DFT results

AM05 run on MnCo3Pt2Pd2 [Pmmm] (remark: another spin order may be lower) finished: total spin moment = 8.68 μB per formula unit
DFT (PBE) run on orthorhombic TiVO4 [Cmmm] finished: total spin moment = 1.00 μB per formula unit
r²SCAN+rVV10 run on tetragonal Mg3ZnTe4 [I-42m] finished: total spin moment = 0.00 μB per formula unit
r²SCAN+rVV10 run on Ag2NiV2Te6 [P-1] finished: total spin moment = 0.00 μB per formula unit
DFT (r2SCAN) run on CaGaF5 [C2/c] finished: total spin moment = 0.00 μB per formula unit
r²SCAN+U+rVV10 run on tetragonal RbMoBr4 [P4/mmm] finished: total spin moment = 0.00 μB per formula unit
DFT (r2SCAN) run on cubic Ti3Cu4Sn4 [P-43m] finished: total spin moment = 0.00 μB per formula unit
r²SCAN+rVV10 run on Mn5(NH3)2Se5 [Imm2] finished: total spin moment = 0.00 μB per formula unit
DFT (r2SCAN) run on tetragonal BaPtGe3 [I4mm] finished: total spin moment = 0.00 μB per formula unit
DFT (PBEsol) run on tetragonal Mn5Fe4Rh [P4/mmm] (remark: another spin order may be lower) finished: total spin moment = 16.02 μB per formula unit
DFT (r2SCAN) run on MgTiSb2O6 [R3m] finished: total spin moment = 0.00 μB per formula unit
DFT-LDA run on Tl2MnF6 [P-3m1] (remark: other calculations of this phase find no net moment) finished: total spin moment = 3.00 μB per formula unit
DFT (r2SCAN) run on trigonal Zr2TiC3 [P-3m1] finished: total spin moment = 0.00 μB per formula unit
r²SCAN+D4 run on cubic GeS2Br6F6 [Pa-3] finished: total spin moment = 0.00 μB per formula unit
DFT (r2SCAN) run on cubic Cu7Ag [Fm-3m] finished: total spin moment = 0.00 μB per formula unit
r²SCAN+U run on Pu(HF2)F2 [Cmcm] finished: total spin moment = 0.00 μB per formula unit
r²SCAN+U+rVV10 run on monoclinic CoTeO4 [P2/m] finished: total spin moment = 0.00 μB per formula unit
DFT (r2SCAN) run on tetragonal VAu6Ni [P4/mmm] finished: total spin moment = 0.00 μB per formula unit
DFT (r2SCAN) run on orthorhombic V2RhB2 [Cmmm] finished: total spin moment = 0.00 μB per formula unit
DFT (r2SCAN) run on cubic Cs2CrBr6 [Fm-3m] (remark: other calculations of this phase find no net moment) finished: total spin moment = 2.40 μB per formula unit
r²SCANh run on OsSiTe [P21/c] finished: total spin moment = 0.00 μB per formula unit
DFT (r2SCAN) run on triclinic Cs2InGaF6 [P1] finished: total spin moment = 0.00 μB per formula unit
DFT (r2SCAN) run on tetragonal Zr5Co2Rh [I4/mcm] finished: total spin moment = 0.00 μB per formula unit
PBE+D2 run on trigonal CoAgAl [P3m1] (remark: another spin order may be lower) finished: total spin moment = 1.17 μB per formula unit
DFT (r2SCAN) run on tetragonal Zr4Mn [I4/m] finished: total spin moment = 0.00 μB per formula unit
hybrid DFT (HSE06) run on RbSnSb [P63mc] finished: total spin moment = 0.00 μB per formula unit
DFT (r2SCAN) run on tetragonal Ti5NiPd4 [P4/mmm] finished: total spin moment = 0.86 μB per formula unit
r²SCAN+U run on tetragonal Sr3Cu2O4F2 [I4/mmm] finished: total spin moment = 0.00 μB per formula unit
DFT (PBE) run on CsV2F6 [Fd-3m] finished: total spin moment = 5.00 μB per formula unit
DFT (PBEsol) run on tetragonal LaAg4Cd8 [I4/mcm] finished: total spin moment = 0.00 μB per formula unit
DFT (r2SCAN) run on PuIr6Si4 [P-6m2] finished: total spin moment = 0.00 μB per formula unit
DFT (r2SCAN) run on BaSrAg2O4 [P4/mmm] finished: total spin moment = 0.00 μB per formula unit